Calculated properties

tetragonal ZnIn2SnP4 in I-42m by DFT (r2SCAN) => bulk modulus B 71 GPa
trigonal Ba3Mg2Au4Ga2 in P-3m1 by DFT (r2SCAN) => intraband plasma frequency 3.53 eV, rms Fermi velocity ⟨v_F²⟩^(1/2) 4.75 ×10⁵ m/s, ρλ 22.0 ×10⁻¹⁶ Ω m², lowest plasma frequency ωp 3.08 eV, largest intraband plasma frequency 3.74 eV, resistivity–mean free path product along the best axis 20.7 ×10⁻¹⁶ Ω m²
orthorhombic (H3O)F in Pnma by r2SCAN+rVV10 => calculated minimum direct band gap 7.62 eV
monoclinic Al7BN8 in Cm by DFT (r2SCAN) => frequency of the strongest IR mode 732 cm^-1, absolute infrared intensity of the most intense band 3012 km/mol, IR intensity summed over all modes 17753 km/mol, wavenumber of the highest-lying longitudinal polar phonon 959 cm^-1
monoclinic LaV(PO4)2 in C2 by r2SCAN+U => TCW -4.7 K
hexagonal EuGe3 in P63/mmc by DFT (r2SCAN) => intraband plasma frequency 5.22 eV, rms Fermi velocity ⟨v_F²⟩^(1/2) 7.16 ×10⁵ m/s, ρλ 14.6 ×10⁻¹⁶ Ω m², lowest plasma frequency ωp 2.47 eV, largest intraband plasma frequency 8.34 eV, resistivity–mean free path product along the best axis 6.44 ×10⁻¹⁶ Ω m²
hexagonal Zr4CN3 in P63/mmc by DFT (r2SCAN) => bulk modulus B 252 GPa
hexagonal yttrium(III) fluoride in P63/m, lanthanum dopant on an yttrium site by hybrid DFT (HSE06) => (-1/0) acceptor level above the valence band 10.08 eV, (-1/0) acceptor level below the conduction band 0.35 eV
trigonal CaMnSbO6 in P-31c, at 300 K by r2SCAN+U (remark: metallic, and in good metals electrons carry most of the heat; the lattice part leaves out scattering by electrons, so may be too high) => κL 5.0 W m⁻¹ K⁻¹, phonon thermal conductivity of the isotopically pure crystal 5.0 W m⁻¹ K⁻¹, lattice thermal conductivity at a crystallite size of 100 nm 3.6 W m⁻¹ K⁻¹, lattice component of thermal diffusivity 2.0 mm²/s, CV/V 2.52 MJ/(m³ K), heat-capacity-weighted phonon–phonon linewidth in per cent of frequency 1.7
trigonal MgHgSeS in P3m1, (11-20) surface plane by r2SCAN+rVV10 => surface ionization potential 6.11 eV
K2CrCl5·H2O in Pnma by r2SCAN+U => second-order elastic constant C11 29.7 GPa, second-order elastic constant C12 13.3 GPa, second-order elastic constant C13 9.9 GPa, second-order elastic constant C22 30.3 GPa, second-order elastic constant C23 17.5 GPa, second-order elastic constant C33 18.5 GPa
rhombohedral Sn3VBr8 in R-3m by r2SCAN+U+rVV10 => atomic volume 32.2 Å^3/atom
orthorhombic Sn2Te2Se in Cmc21 by SevenNet-l3i5 (machine-learned potential) => min. optical phonon freq. at Γ (imag. as negative) 25.12 cm^-1
trigonal Cr2AsTe6 in P-31m by r2SCAN+rVV10 => ρλ along the worst axis 35.8 ×10⁻¹⁶ Ω m²
FeRu6Sn14 in Im-3m by DFT (r2SCAN) => largest atomic magnetic moment 2.55 μB, magnetisation μ0M 0.00 T, absolute value of the spin polarization at EF 0.00 %, energy by which FM order is favored over the best competing order -95 meV per magnetic atom
Cmce Ga(001) on Fm-3m MgO(100), fit 2 by r2SCAN+rVV10 (remark: this method failed a lab check: work of separation) => work of interfacial separation 0.582 J/m2
rhombohedral Al6BSb7 in R3m by DFT (PBEsol) => calculated bandgap 0.00 eV
triclinic C19H14NOPS in P-1 by r2SCAN+rVV10 => modulus of the sulfur nuclear quadrupole coupling e²Qq/h 26.7 MHz, highest-frequency S NQR line 14.2 MHz
monoclinic SnIrTe in P21 by r2SCAN with spin–orbit coupling => r2SCAN gap with SOC 0.48 eV
NbF3 in Pm-3m by DFT (r2SCAN) => ρ 3.51 g/cm^3, energy relative to the most stable decomposition products 167 meV atom⁻¹, atomization energy per atom 5.22 eV atom⁻¹, total DOS at the Fermi energy 0.54 per eV per atom [experiment: density 4.02 g/cm³]
6H-A Ba3NiSb2O9 by r2SCAN+U => EFG tensor eigenvalue Vzz for Ni -0.088 ×10²¹ V/m², electric field gradient asymmetry η at the nickel nucleus 0.13, modulus of the nickel nuclear quadrupole coupling e²Qq/h 0.344 MHz, highest-frequency Ni NQR line 0.172 MHz, EFG tensor eigenvalue Vzz for Sb 1.38 ×10²¹ V/m², electric field gradient asymmetry η at the antimony nucleus 0.10
CrMo2O6 in Pnnm by r2SCAN+U => net magnetic moment μ 0.67 μB per atom
tetragonal La2NbIr4Ge3 in P-4m2 by DFT (r2SCAN) => 5d orbital population per Ir atom (occupied states) 8.0, barycentre of the filled part of the Ir 5d band referenced to the Fermi energy -3.13 eV, 4s orbital population per Ge atom (occupied states) 1.4, barycentre of the filled part of the Ge 4s band referenced to the Fermi energy -9.57 eV, 4p orbital population per Ge atom (occupied states) 2.9, barycentre of the filled part of the Ge 4p band referenced to the Fermi energy -3.95 eV
rhombohedral Ag2PbGeCl6 in R3 by HISS => calculated bandgap 4.71 eV